First-principles data

| Formula | Space group | System | Functional | Remark | Formation energy with Fermi level at valence band top (charge -3) [eV] |
|---|---|---|---|---|---|
| rhombohedral NaSmSe2 | R-3m, rhombohedral | vacant Sm site (Va_Sm), in the growth environment that most promotes this defect | r2SCAN+rVV10 with HSE06 band edges | further charges may be stable | 5.58 |